1. Cu1 O1 [C2/c]: r2SCAN total magnetic moment per formula unit 0.00 μB